First-principles data

With r2SCAN+rVV10, we obtain for the cesium rubidium calcium bromide Cs4RbCa3Br12 (Im-3m) an imaginary dielectric function ε2 (interband only) at 0.5 eV of 0.35, an imaginary dielectric function ε2 (interband only) at 0.75 eV of 0.11, an imaginary dielectric function ε2 (interband only) at 1 eV of 0.23, an imaginary dielectric function ε2 (interband only) at 1.25 eV of 0.03, an imaginary dielectric function ε2 (interband only) at 1.5 eV of 0.02 and an imaginary dielectric function ε2 (interband only) at 2 eV of 0.00. Calculations on the Mg-Ni-Ga compound Mg4NiGa3 (Pmm2) with r2SCAN yield an imaginary dielectric function ε2 (interband only) at 3 eV of 17 and an imaginary dielectric function ε2 (interband only) at 5 eV of 3.5. With r2SCAN, we obtain for the lanthanum copper silicide La2Cu2Si (Cmmm) an imaginary dielectric function ε2 (interband only) at 0.5 eV of 57, an imaginary dielectric function ε2 (interband only) at 0.75 eV of 43, an imaginary dielectric function ε2 (interband only) at 1 eV of 36, an imaginary dielectric function ε2 (interband only) at 1.25 eV of 33, an imaginary dielectric function ε2 (interband only) at 1.5 eV of 23 and an imaginary dielectric function ε2 (interband only) at 2 eV of 17. Calculations on Ti3Ru2Pd (P4/mmm) with r2SCAN yield an imaginary dielectric function ε2 (interband only) at 0.5 eV of 61, an imaginary dielectric function ε2 (interband only) at 0.75 eV of 37, an imaginary dielectric function ε2 (interband only) at 1 eV of 30, an imaginary dielectric function ε2 (interband only) at 1.25 eV of 24, an imaginary dielectric function ε2 (interband only) at 1.5 eV of 21 and an imaginary dielectric function ε2 (interband only) at 2 eV of 23. Calculations on the Ni-Al compound Ni7Al (Fm-3m) with r2SCAN yield an imaginary dielectric function ε2 (interband only) at 3 eV of 11 and an imaginary dielectric function ε2 (interband only) at 5 eV of 6.3. With r2SCAN, we obtain for the barium magnesium platinum silicide BaMgPt2Si2 (P-3m1) an imaginary dielectric function ε2 (interband only) at 0.5 eV of 18, an imaginary dielectric function ε2 (interband only) at 0.75 eV of 22, an imaginary dielectric function ε2 (interband only) at 1 eV of 19, an imaginary dielectric function ε2 (interband only) at 1.25 eV of 14, an imaginary dielectric function ε2 (interband only) at 1.5 eV of 12 and an imaginary dielectric function ε2 (interband only) at 2 eV of 7.3. With r2SCAN, we obtain for Cu5AlGe (P4/mmm) an imaginary dielectric function ε2 (interband only) at 0.5 eV of 32, an imaginary dielectric function ε2 (interband only) at 0.75 eV of 24, an imaginary dielectric function ε2 (interband only) at 1 eV of 24, an imaginary dielectric function ε2 (interband only) at 1.25 eV of 18, an imaginary dielectric function ε2 (interband only) at 1.5 eV of 11 and an imaginary dielectric function ε2 (interband only) at 2 eV of 6.4. With r2SCAN, we obtain for the niobium molybdenum carbide NbMoC (Fdd2) an imaginary dielectric function ε2 (interband only) at 3 eV of 19 and an imaginary dielectric function ε2 (interband only) at 5 eV of 13.